Simulation summary

According to DFT-r2SCAN, tetragonal Ir1 La2 Pt1 Zn1 [P4/nmm, #129] has a La 5d PDOS per atom integrated over occupied states of 2.1, a centroid of the occupied La 5d PDOS (E_F = 0) of -2.54 eV, a La 4f PDOS per atom integrated over occupied states of 0.2, a centroid of the occupied La 4f PDOS (E_F = 0) of -2.05 eV, an Ir 5d PDOS per atom integrated over occupied states of 8.1 and a centroid of the occupied Ir 5d PDOS (E_F = 0) of -2.31 eV. According to DFT-r2SCAN, hexagonal Nb2 Si1 [P-62m, #189] has a bulk modulus K of 194 GPa. At the r2SCAN shifted to the HSE06 gap level, tetragonal Be1 F4 Pb1 [I4_1/amd, #141] shows a direct absorption edge (α = 1 μm⁻¹) of 7.25 eV, a calculated offset of the absorption onset above the band gap of 0.18 eV, a direct absorption edge (α = 10 μm⁻¹) of 7.25 eV, a direct absorption coefficient at 589 nm of 0.00 per μm and an ideal solar cell efficiency η (thickness L = 0.5 μm, direct absorption) of 0.0 %. According to DFT-r2SCAN, ZrMnAs [Pnma] has a principal component of the electric field gradient at the zirconium site of -1.97 ×10²¹ V/m², an EFG asymmetry (Zr) of 0.14, a magnitude of the Zr quadrupole coupling constant of 8.39 MHz, a highest NQR transition frequency for Zr of 2.51 MHz, a principal component of the electric field gradient at the manganese site of 1.88 ×10²¹ V/m² and an EFG asymmetry (Mn) of 0.52. At the DFT-r2SCAN level, orthorhombic B1 Hf1 [Cmcm, #63] shows an avg. Im ε_inter for λ from 800 to 2500 nm of 8.9. According to r2SCAN+U, trigonal F6 K1 Na1 Pu1 [P-31c, #163] has an energy above the convex hull of 99 meV per atom and a ρ of 4.18 g/cm3. At the BEEF-vdW level, tetragonal La1 Pd2 Zr2 [I4/mmm, #139] shows a density of states N(E) averaged over approximately E_F ± 0.2 eV of 0.922 states/eV per atom. According to DFT-PBEsol, monoclinic Ge1 Mg1 O4 Zn1 [Cm, #8] has a cell volume per atom of 11.2 Å3/atom. At the DFT-r2SCAN level, the Ni 2p core level of HfNiGe [Pnma] (reference: NiAl, in space group 221) shows a Fermi-referenced E_B of 852.78 eV, a core-level shift (CLS) of -0.02 eV, a core-level shift in the initial-state approximation of 0.09 eV and a final-state part of the XPS binding energy shift of -0.11 eV. According to HSE06+D3(BJ), MgGeO2 [I4mm] has a cell volume per atom of 14.2 Å3/atom. At the r2SCAN+rVV10 level, cubic Bi4Si3O12(110) on top of cubic In2O3(110) shows a work of separation per unit area of 1.27 J m-2, a shortest interatomic distance across the interface of 2.07 Å and an interface dipole Δ of 0.88 eV. According to r2SCAN with HSE06 band edges, thallium at the lead position (Tl_Pb) in rhombohedral O6 Pb2 Ti1 Zr1 [R3m, #160] (under growth conditions most conducive to the defect, on the 3a site at (0, 0, 0)) has a defect formation energy with E_F halfway between the VBM and CBM of -0.04 eV. At the DFT-r2SCAN level, C54 TiSi2 [Fddd] (at 300 K) (remark: metallic, and in good metals electrons carry most of the heat; the lattice part leaves out scattering by electrons, so may be too high) shows a κ_el at 300 K from the Wiedemann–Franz relation of 66 W/mK, a phononic part of the thermal conductivity of 31 W/mK, an isotopically pure κ_ph of 35 W/mK, a lattice thermal conductivity at a grain size of 100 nm of 20 W/mK, a lattice heat diffusivity of 12 mm²/s, an isochoric heat capacity Cv of 2.54 MJ/(m³ K) and a heat-capacity-weighted mean anharmonic linewidth relative to frequency (%) of 0.32. As measured, it has a thermal conductivity of 46.4 W/(m K) (293 K). At the DFT-r2SCAN level, cubic Mn1 Se8 Ta4 [F-43m, #216] shows a net spin moment of 0.00 μB/atom. According to DD-RSH-CAM, the calcium self-interstitial (Ca_i) in orthorhombic Ca1 Si1 Sr1 [Pnma, #62] has an ε(+1/+2) − E_v of 0.78 eV, an E_c − ε(+1/+2) of 0.03 eV, an ε(0/+1) − E_v of 0.81 eV and an E_c − ε(0/+1) of 0.00 eV. At the LAK level, tetragonal Mo3 P2 [P4/mbm, #127] shows a calculated energy band gap of 0.00 eV.